Simulation summary

With DFT (r2SCAN), we obtain for the Ni-Rh-Ir compound NiRh₂Ir in No. 139 a dNN(Ni–Ir) of 2.64 Å and a shortest Rh–Rh bond length of 2.64 Å.